{"compound": "ThCs2Po3", "space_group": "C2/m", "method": "r2SCAN+rVV10", "cell volume (Z = 4) [Å³]": 1142}